compound	space group	theory	remark	result
MoZn6	Fm-3m	PET-MAD-S 1.6 (machine-learned potential)	-	cell volume (28 atoms) 441.0 Å³
monoclinic PbSi₇	#8	PBEsol	-	cell volume 351.3 Å³; number of formula units Z 2
alpha-tellurium dioxide	-	r²SCAN+rVV10	-	cell volume (Z = 4) 175.0 Å³; volume per atom 14.58 Å³
tetragonal NiPt₂Co	#139	PET-OMat-S (machine-learned potential)	-	cell volume (Z = 2) 107.0 Å³
LiNbO3-type lithium tantalate	-	PBE	-	cell volume (hexagonal axes, 30 atoms) 324.7 Å³
trigonal Cu₃SrAs₂	#164	r²SCAN+rVV10	-	cell volume (Z = 1) 105.4 Å³
Y4NO3	Pm-3m	HSE06	-	cell volume 110.5 Å³; number of atoms in the cell 8
rhombohedral GaBAsSb	#160	PET-OMAD-S (machine-learned potential)	-	cell volume (hexagonal axes) 242.3 Å³; number of atoms in the cell 12; volume per atom 20.19 Å³
L12 Pt₃Co	-	BLYP	-	cell volume 62.24 Å³; number of atoms in the cell 4; volume per atom 15.56 Å³
monoclinic Al₂In₃PSb₄	#8	PBEsol	-	cell volume 602.3 Å³; number of formula units Z 2; volume per atom 30.12 Å³
orthorhombic CoScHf	#46	r²SCAN+SOC	-	cell volume (Z = 4) 216.2 Å³; volume per atom 18.02 Å³
hexagonal ordered Mo₀.₅W₀.₅Se₂	#187	PBE+D3(BJ)	-	cell volume (6 atoms) 118.9 Å³
orthorhombic PdAg₂Br₂Cl₂	#64	r²SCAN+rVV10	-	cell volume 685.4 Å³; number of formula units Z 4
orthorhombic Sn₂SrBaSe₆	#38	PBEsol+D3(BJ)	-	cell volume 500.6 Å³; number of formula units Z 2
CrFePd3Pt3	Amm2	MACE-MPA-0 (machine-learned potential)	-	cell volume (Z = 2) 239.7 Å³; volume per atom 14.98 Å³
monoclinic GaBa₂Se₄	#14	r²SCAN-L	-	cell volume (Z = 8) 1732 Å³
monoclinic Ti₃PbO₇	#11	PET-OMat-S (machine-learned potential)	-	cell volume 276.2 Å³; number of formula units Z 2; volume per atom 12.56 Å³
rhombohedral SnTi₂CdO₆	#148	r²SCAN	-	cell volume (hexagonal axes) 849.0 Å³; number of atoms in the cell 60
wurtzite zinc sulfide	-	r²SCAN	-	cell volume 78.27 Å³; number of atoms in the cell 4
tetragonal In₃FeSc₄	#123	r²SCAN	-	cell volume 167.5 Å³; number of atoms in the cell 8
CdI2-type hafnium disulfide	-	vdW-DF2	-	cell volume (Z = 1) 73.07 Å³
tetragonal AlMg₂LiO₄	#139	r²SCAN	-	cell volume (Z = 2) 137.4 Å³
Ag2CdGeTe3Se	Cm	r²SCAN+rVV10	-	cell volume (Z = 2) 481.1 Å³; volume per atom 30.07 Å³
tetragonal Mn₈Co₄Cd₃LiS₁₆	#115	r²SCAN	-	cell volume 673.3 Å³; number of atoms in the cell 32
MnP-type nickel germanide	-	PET-OMAD-S (machine-learned potential)	-	cell volume 104.8 Å³; number of atoms in the cell 8; volume per atom 13.11 Å³
tetragonal Ag₂ZnSc	#99	r²SCAN	-	cell volume 70.99 Å³; number of atoms in the cell 4
monoclinic Sn₃Se₂Cl₂	#12	r²SCAN+rVV10	-	cell volume (14 atoms) 397.9 Å³
MgNiO2	I41/amd	HSE06	not the ground state	cell volume 147.2 Å³; number of atoms in the cell 16
rhombohedral PbBaSe₂	#166	PBEsol	-	cell volume (hexagonal axes, Z = 3) 381.2 Å³; volume per atom 31.77 Å³
CuMg2InS4	I-42m	r²SCAN	-	cell volume (Z = 2) 350.1 Å³
monoclinic Bi₆Cs₂O₃S₆Cl₂	#12	r²SCAN	-	cell volume (Z = 4) 1936 Å³
hexagonal CdBaOPo	#186	HSE06	-	cell volume 237.4 Å³; number of formula units Z 2